Computed values

monoclinic Sr(N3)Br [P21/m] by r²SCAN => energy separation between the two highest valence bands 0.00 eV
monoclinic Ti3Nb2CN4 [C2/m] by r²SCAN => V/N 10.1 Å3/atom
monoclinic Cu2ZnSiTeS3 [Cm], interstitial H atom (H_i), in the growth regime where the defect forms most readily by r2SCAN with HSE06 band edges => formation energy with the Fermi level at midgap 1.42 eV
orthorhombic Pb2MgSSe2 [Imm2], +1.5% uniaxial strain parallel to [100] by GGA-PBEsol => lowest optical-branch frequency at the BZ center (negative for an imaginary mode) 42.85 cm^-1
tetragonal Sr4CdTl3 [I4/mmm] by r²SCAN => reflectance at 450 nm 63 %, reflectance at 550 nm 55 %, reflectance at 633 nm 69 %, reflectance at 650 nm 70 %
orthorhombic SrMn2CrF8 [Cmmm] by r2SCAN+U => single-crystal elastic constant C44 9.6 GPa, single-crystal elastic constant C55 29.8 GPa, single-crystal elastic constant C66 4.4 GPa
tetragonal ordered Zr2.5Ti0.5Sn [I4/mmm], sheared by +4.5% between the [001] and [110] axes by r²SCAN => ⟨d_NN⟩ 3.061 Å, d_min(Zr–first shell) 3.061 Å, maximum distance from Zr to its first-shell neighbors 3.202 Å
monoclinic La2NiPt6Ge [C2/m] by r²SCAN => volume-specific absorption cross-section σ_abs/V of a small sphere in H₂O (400–700 nm) 15 μm²/μm³, volume-specific absorption cross-section σ_abs/V of a small sphere in H₂O (700–1350 nm) 3.9 μm²/μm³
(001) orthorhombic Ba7Ga4Sb9 surface [Pmmn], Sb termination above Ba, Ba2Sb4, 2 Ga and 2 Ga by r2SCAN+rVV10 => isotropic surface stress f (tensile positive) 0.0 N/m
SrCo6O11 [P63/mmc], at 300 K by r2SCAN+U => cutoff frequency for 50% of the phonon heat transport 84 cm^-1, cutoff frequency for 90% of the phonon heat transport 278 cm^-1
triclinic Mg5Nb4O15 [P1] by r²SCAN => V/N 11.0 Å3/atom
rhombohedral Sc8As3PS3 [R-3m] by r²SCAN => worst-axis ρ_0λ 26.2 ×10⁻¹⁶ Ω m²
In3CrNi2O6 [C2/m] by PBEsol+DMFT => largest local d moment surviving at long times in the paramagnet 1.738 μB, maximum instantaneous local moment of a d shell 2.008 μB
trigonal Po2Te [P-3m1] by r²SCAN => majority-minus-minority spin polarisation of the current 0.00 %, lowest plasma frequency ω_p along any direction 7.10 eV, ω_p (maximum over directions) 7.54 eV, resistivity–MFP product 12.6 10⁻¹⁶ Ω m², ρλ figure of merit along the optimum axis 11.4 10⁻¹⁶ Ω m², resistivity times electron mean free path along the axis where the product is largest 13.2 10⁻¹⁶ Ω m²
AlPS4 [P21/c] by r2SCAN+rVV10 => in-plane electron mass 0.69 mₑ, density-of-states mass of conduction electrons 1.9 mₑ, CB effective density of states at 300 K 6.5e+19 per cm³, energy separation to the next conduction band 0.15 eV, effective mass (holes) 1.6 mₑ, hole eff. mass (in-plane) 1.1 mₑ
AgIrS2 [R-3m] by CAM-B3LYP => theoretical band gap 4.13 eV
LiRh2Ga [Fm-3m] by r²SCAN => mean Bader basin volume V_Bader of Li 2.8 Å^3, mean Bader basin volume V_Bader of Rh 18.4 Å^3, mean Bader basin volume V_Bader of Ga 11.5 Å^3
AgIn5 [Cmmm] by GGA-PBEsol => D(E) averaged from about 0.2 eV below to about 0.2 eV above E_F 0.418 states/eV per atom
Sr2Au3Ag4 [Fmmm], -0.75% uniaxial strain along [001] by MACE-MPA-0 (machine-learned potential) => V/N 22.4 Å3/atom
orthorhombic CaGe2O5 [Pbam] by r²SCAN => energy separation between the two highest valence bands 0.00 eV
triclinic RbAgOsCl6 [P1] by r2SCAN+rVV10 => mean Bader basin volume V_Bader of Rb 27.7 Å^3, mean Bader basin volume V_Bader of Ag 21.8 Å^3, mean Bader basin volume V_Bader of Os 13.8 Å^3, mean Bader basin volume V_Bader of Cl 29.0 Å^3
monoclinic Mn5Te8 [C2/m] by r2SCAN+rVV10 => ω_p 3.07 eV, rms electron group velocity at E_F 5.02 ×10⁵ m/s, ρ_0λ product 28.4 ×10⁻¹⁶ Ω m², smallest principal plasma frequency 2.72 eV, largest principal plasma frequency 3.41 eV, resistivity scaling figure of merit ρλ for the best axis 23.9 ×10⁻¹⁶ Ω m²
alpha-CaF2, vacancy–F defect pair (V_Ca–F_i) by r²SCAN (remark: the host may rearrange around v_Ca–F_i(+2); the host may rearrange around v_Ca–F_i(+1)) => E(2+/+) - E_VBM -0.41 eV
orthorhombic BaTiO3(010)/spinel Mg2GeO4(110) junction by r2SCAN+rVV10 with HSE06 band edges => band offset VBM(BaTiO3) − VBM(Mg2GeO4) 0.44 eV, band offset CBM(BaTiO3) − CBM(Mg2GeO4) -1.29 eV
FrCuCoS2 [I-4m2] by r²SCAN => V/N 22.7 Å3/atom
TaRu3 [I4/mmm] by GGA-PBEsol => V/N 14.4 Å3/atom
rhombohedral Ag3VSe3S [R3m], interstitial H atom (H_i) by r2SCAN+rVV10 with HSE06 band edges (remark: further charges may be stable) => number of unpaired electrons (q = 0) 1
trigonal ordered Hf0.5Zr0.5S0.75Se1.25 [P3m1] by rVV10 => elastic stiffness c13 11.51 GPa, elastic stiffness c33 42.97 GPa, elastic stiffness c44 10.49 GPa, Poisson's ratio ν_H in the Hill approximation 0.239
monoclinic PtSiSb [P21/c], T/K = 600 by r²SCAN => 50% thermal conductivity accumulation frequency at 100 nm grain size 70 cm^-1, 90% thermal conductivity accumulation frequency at 100 nm grain size 116 cm^-1
monoclinic InTa3O9 [P21/m] by r²SCAN => single-crystal elastic constant C46 5.1 GPa
YPd2In2 [P21/m] by r²SCAN => imaginary dielectric function ε_2 (interband only) at 0.5 eV 42, imaginary dielectric function ε_2 (interband only) at 0.75 eV 32, imaginary dielectric function ε_2 (interband only) at 1 eV 26, imaginary dielectric function ε_2 (interband only) at 1.25 eV 25, imaginary dielectric function ε_2 (interband only) at 1.5 eV 24, imaginary dielectric function ε_2 (interband only) at 2 eV 17
triclinic Ag2AsPSe4 [P1], holes by HSE06 with spin–orbit coupling => 900 K Seebeck coefficient when doped to 1e+18 carriers per cubic centimeter 771 μV K⁻¹, 900 K Seebeck coefficient when doped to 1e+19 carriers per cubic centimeter 572 μV K⁻¹, 900 K Seebeck coefficient when doped to 1e+20 carriers per cubic centimeter 374 μV K⁻¹, 900 K Seebeck coefficient when doped to 1e+21 carriers per cubic centimeter 181 μV K⁻¹